Computed values

Calculations on orthorhombic Nd(HSeO3)(SeO3)·2H2O (space group P212121) with r²SCAN+rVV10 yield an in-plane electron mass of 3.7 m_0, an electron density-of-states effective mass of 4.4 m_0, an effective DOS Nc (T = 300 K) of 2.3e+20 cm^-3, an energy offset of the second conduction band from the first of 0.00 eV, an effective mass of holes of 6.5 m_0 and an in-plane mh* of 7.0 m_0. Calculations on RbC4O3SF9 (space group P21/c) with r²SCAN+rVV10 yield an in-plane electron mass of 3.8 m_0, an electron density-of-states effective mass of 5.7 m_0, an effective DOS Nc (T = 300 K) of 3.4e+20 cm^-3, an energy offset of the second conduction band from the first of 0.00 eV, an effective mass of holes of 4.6 m_0 and an in-plane mh* of 3.1 m_0. Calculations on LiTi2Cl6 (space group C2/m) with r²SCAN+U+rVV10 yield an in-plane electron mass of 10 m_0, an electron density-of-states effective mass of 9.1 m_0, an effective DOS Nc (T = 300 K) of 6.9e+20 cm^-3, an E(next same-spin CB) − E(lowest CB) of 0.65 eV, an exchange splitting between the conduction band minima of the two spin channels of 1.40 eV and an effective mass of holes of 6.6 m_0. Calculations on triclinic C9H10N3O9Sm (space group P-1) with r²SCAN+rVV10 yield an in-plane electron mass of 7.9 m_0, an electron density-of-states effective mass of 6.2 m_0, an effective DOS Nc (T = 300 K) of 3.9e+20 cm^-3, an energy offset of the second conduction band from the first of 0.01 eV, an effective mass of holes of 9.0 m_0 and an in-plane mh* of 6.1 m_0.